CuInCr4S8 in F-43m was studied in HSE, where its calculated band gap equals 1.84 eV. Within r2SCAN+D4+SOC, orthorhombic Cd2MgSeTe2 in Imm2, orthorhombic is found to have a calculated band gap of 1.30 eV. rhombohedral Be5Se4S in R3m, rhombohedral was studied in HSE, where its calculated band gap equals 3.18 eV. orthorhombic N2O3 in P2_12_12_1, orthorhombic was studied in HSE, where its calculated band gap equals 2.74 eV. Rb3Y3PuO8 in R-3m was studied in r2SCAN+U, where its calculated band gap equals 1.92 eV. Within HSE, tetragonal Sc3Pt2In in P4/mmm, tetragonal is found to have a calculated band gap of 0.00 eV. Within r²SCAN, the (001) tetragonal TiGa2 surface in I4_1/amd, tetragonal (t_film = 18.1 Å) is found to have a calculated band gap of 0.00 eV. monoclinic AlPa2TaN6 in P2_1/c, monoclinic was studied in HSE, where its calculated band gap equals 1.69 eV. Within HSEsol, orthorhombic CaLuSi2 in Amm2, orthorhombic is found to have a calculated band gap of 0.00 eV. Within HSE, trigonal CsGa(SeO4)2 in P-3, trigonal is found to have a calculated band gap of 5.32 eV. Within r²SCAN, cubic V3Co3Ga2 in Pn-3m, cubic is found to have a calculated band gap of 0.00 eV. Within GGA-PBEsol, AgGa6Sn in Cmmm (Cmmm order) is found to have a calculated band gap of 0.00 eV.